Simulation summary

Calculations on HfWNbC3 (P3m1) with WC yield a N(E) within ~0.2 eV of EF of 0.353 states/eV per atom.

Calculations on rhombohedral PtNi2Si4 (R-3m) (at p = 6 GPa) with BLYP yield a N(E) within ~0.2 eV of EF of 0.289 states/eV per atom.

Calculations on CrB-type TaB ((001) in-plane biaxial strain of +1%) with r²SCAN yield a N(E) within ~0.2 eV of EF of 0.204 states/eV per atom, an average Fermi velocity of 6.822 10⁵ m/s, a strain energy of 4.241 meV/atom and a mean in-plane stress σ∥ (positive = tensile) of 6.008 GPa.

Calculations on Co4RhNi (P-6m2) with GGA-PBEsol yield a N(E) within ~0.2 eV of EF of 1.014 states/eV per atom, a spin polarisation in the vicinity of the Fermi level of -27.70 %, a maximum atom-resolved spin moment of 1.705 μB, a magnetocrystalline anisotropy energy E_MCA (positive favors an easy axis) of 0.041 meV/atom, a Ku of 0.592 MJ/m³ and an orbital contribution to the magnetic moment of the most magnetic element of 0.075 μB.

With LAK, we obtain for cubic MgYInCu (F-43m) a N(E) within ~0.2 eV of EF of 0.323 states/eV per atom and an average Fermi velocity of 8.212 10⁵ m/s.

With rev-vdW-DF2, we obtain for tetragonal BaZnSb2 (P4/nmm) ((001) in-plane biaxial strain of +2.4%) (remark: doubtful) a N(E) within ~0.2 eV of EF of 0.200 states/eV per atom.

Calculations on tetragonal Sc5Te (P4/mmm) with AM05 yield a N(E) within ~0.2 eV of EF of 1.451 states/eV per atom.

With optB88-vdW, we obtain for TaCrC (P3m1) (+1.5% biaxial strain in the (11-20) plane) a N(E) within ~0.2 eV of EF of 0.469 states/eV per atom and an average Fermi velocity of 3.760 10⁵ m/s.

With HSE, we obtain for cubic TiRhAuSn (F-43m) (lattice fixed to that of TiRhCuSn) a N(E) within ~0.2 eV of EF of 0.453 states/eV per atom and an average Fermi velocity of 4.385 10⁵ m/s.

With GGA-PBEsol, we obtain for AuAgIn3Sn (Pmm2) (at 1.5 GPa) a N(E) within ~0.2 eV of EF of 0.359 states/eV per atom.

With r²SCAN, we obtain for monoclinic NbW4Mo (C2/m) a N(E) within ~0.2 eV of EF of 0.377 states/eV per atom, a G_VRH of 140.5 GPa, a VRH-averaged elastic modulus E of 362.4 GPa, a Poisson's ratio from the Hill-averaged bulk and shear moduli of 0.290, a polycrystalline P-wave velocity of 5.474 km/s and a polycrystalline transverse sound velocity of 2.978 km/s.

Calculations on rhombohedral MgVF6 (R-3) with GGA-PBEsol yield a N(E) within ~0.2 eV of EF of 0.923 states/eV per atom, a spin polarisation in the vicinity of the Fermi level of 100 % and a maximum atom-resolved spin moment of 0.964 μB.

Calculations on tetragonal ZrScCu (P4/nmm) (lattice fixed to that of ZrTiCu) with MS-PBEl yield a N(E) within ~0.2 eV of EF of 1.114 states/eV per atom.

With r²SCAN, we obtain for B19 TiPd (uniaxial strain ∥ [001]: +1%, transverse dimensions constant) a N(E) within ~0.2 eV of EF of 1.031 states/eV per atom, an average Fermi velocity of 3.256 10⁵ m/s, a strain energy of 1.151 meV/atom and a uniaxial tensile stress (negative in compression) of 2.467 GPa.

With PBEsol+SOC, we obtain for Nb (Im-3m) (-1% uniaxial strain along [001]) a N(E) within ~0.2 eV of EF of 1.544 states/eV per atom, an average Fermi velocity of 5.510 10⁵ m/s, a strain energy of 0.813 meV/atom and a uniaxial tensile stress (negative in compression) of -1.547 GPa.

With GGA-PBEsol, we obtain for LaRuSi2 (Cmcm) (on the lattice of LaFeSi2) a N(E) within ~0.2 eV of EF of 0.557 states/eV per atom.

With WC, we obtain for cubic TiNi4Au (F-43m) (at p = 10 GPa) a N(E) within ~0.2 eV of EF of 0.618 states/eV per atom.

Calculations on monoclinic Ti2PdNiSi4 (Pm) (uniaxial strain ε = -3.6% along [010]) with r²SCAN yield a N(E) within ~0.2 eV of EF of 0.385 states/eV per atom, a strain energy of 4.004 meV/atom and a uniaxial tensile stress (negative in compression) of -1.815 GPa.

With r²SCAN, we obtain for orthorhombic ordered Hf0.75Zr0.25N (Pmm2) a N(E) within ~0.2 eV of EF of 0.259 states/eV per atom.

Calculations on hexagonal Pd6SiC2 (P-6) with HSE yield a N(E) within ~0.2 eV of EF of 0.206 states/eV per atom.

With GGA-PBEsol, we obtain for monoclinic Ca2Sn3Al (Cm) a N(E) within ~0.2 eV of EF of 0.497 states/eV per atom, a G_VRH of 18.05 GPa, a VRH-averaged elastic modulus E of 47.77 GPa, a Poisson's ratio from the Hill-averaged bulk and shear moduli of 0.324, a polycrystalline P-wave velocity of 3.748 km/s and a polycrystalline transverse sound velocity of 1.915 km/s.

With HSE12s, we obtain for 4H-Ag (P63/mmc) (uniaxial strain ε = -3% along [0001]) a N(E) within ~0.2 eV of EF of 0.239 states/eV per atom and an average Fermi velocity of 15.56 10⁵ m/s.

With TM, we obtain for tetragonal Hf2Te (I4/mmm) a N(E) within ~0.2 eV of EF of 0.694 states/eV per atom and an average Fermi velocity of 4.919 10⁵ m/s.

Calculations on tetragonal Ta3In (P4/mmm) with vdW-DF3-opt1 yield a N(E) within ~0.2 eV of EF of 0.565 states/eV per atom and an average Fermi velocity of 3.584 10⁵ m/s.